orthorhombic As₃Ga₂RbZn [Immm]
functional: r2SCAN+rVV10
cell volume V: 733.3 Å³
number of atoms in the cell: 28

orthorhombic Ge₃In₂Mg₃ [Immm]
functional: PBEsol
cell volume V (16 atoms): 331.2 Å³

AsGa
functional: r²SCAN
cell volume V (Z = 4): 182.0 Å³

trigonal Ag₂Mn₇Ru₃ [P3m1]
functional: SevenNet-0 (machine-learned potential)
cell volume V: 155.4 Å³
number of formula units Z: 1
volume per atom: 12.95 Å³

monoclinic AlCdCuS₃ [Cm]
functional: r2SCAN+rVV10
cell volume V (Z = 2): 242.8 Å³
volume per atom: 20.23 Å³

CoSn [Cmcm]
functional: CHGNet 0.3.0 (machine-learned potential)
remark: doubtful: it relaxed to a cell whose proportions differ from the given one's by over 8%
cell volume V: 135.5 Å³
number of atoms in the cell: 8

monoclinic ClO₄PY₄ [P2/m]
functional: PBE
cell volume V (Z = 1): 170.5 Å³
volume per atom: 17.05 Å³

In2F3 [C2/m]
functional: PBEsol
cell volume V (Z = 4): 359.0 Å³

tetragonal NbO₄Ti [I4₁md]
functional: r²SCAN
cell volume V (24 atoms): 268.3 Å³

rhombohedral Cd₂SSe [R3m]
functional: Stillinger-Weber (force field)
cell volume V (hexagonal axes): 314.8 Å³
number of formula units Z: 3
volume per atom: 26.23 Å³

LaY2ScO [P4/mmm]
functional: r²SCAN
cell volume V (Z = 1): 122.7 Å³

rhombohedral HfN₄Sc₄Si [R-3m]
functional: r²SCAN
cell volume V (hexagonal axes, 30 atoms): 385.2 Å³

cubic Au₄InSr [F-43m]
functional: PBEsol
cell volume V (24 atoms): 495.7 Å³
volume per atom: 20.65 Å³

TaIr4Al5 [P4/mmm]
functional: MACE-MPA-0 (machine-learned potential)
cell volume V: 141.9 Å³
number of atoms in the cell: 10
volume per atom: 14.19 Å³

monoclinic Cd₃Hg₃SeTe₅ [Cm]
functional: PBEsol
cell volume V: 803.1 Å³
number of atoms in the cell: 24
volume per atom: 33.46 Å³

CoNi3B2 [Fmm2]
functional: PBEsol
cell volume V: 202.7 Å³
number of atoms in the cell: 24

tetragonal Cl₅Fr₂OW [I4mm]
functional: HSE06
cell volume V (Z = 2): 591.2 Å³

PbZnF6 [R-3]
functional: r2SCAN+rVV10
cell volume V (hexagonal axes, 24 atoms): 318.7 Å³

orthorhombic Ge₄Mn₄Sc₃ [Immm]
functional: r²SCAN
cell volume V (22 atoms): 376.4 Å³

monoclinic CaGeO₅Ti [C2/c]
functional: r²SCAN
cell volume V (32 atoms): 386.9 Å³
volume per atom: 12.09 Å³

triclinic C₅H₉Br₄Hg₂NO₂ [P1]
functional: HSE06+D3
cell volume V: 697.0 Å³
number of formula units Z: 2

tetragonal AsScY [P4/nmm]
functional: PBE
cell volume V: 134.2 Å³
number of formula units Z: 2

hexagonal N₃O₂RbZr₄ [P6₃/mmc]
functional: r²SCAN
cell volume V (20 atoms): 265.4 Å³

monoclinic BaN₆ [P2₁/m]
functional: r²SCAN
cell volume V: 227.5 Å³
number of atoms in the cell: 14
volume per atom: 16.25 Å³